| Formula | Symmetry | Functional | Remark | Result |
|---|---|---|---|---|
| NbSnVS₆ | R3 | rev-vdW-DF2 | another spin order may be lower | magnetic moment per formula unit 0.68 μB |
| ZnNi₇ | Fm-3m | OFR2 | - | magnetic moment 3.32 μB/formula unit |